compound	space group	method	Sommerfeld coefficient γ in r2SCAN [mJ/(mol K²)]
La4Sb3	I4/mmm	r²SCAN with the coupling to phonons	18.85
TbThSe₂	R-3m, no. 166	r²SCAN with the coupling to phonons	10.89
Ti4WC5	C2/m	r²SCAN with the coupling to phonons	9.03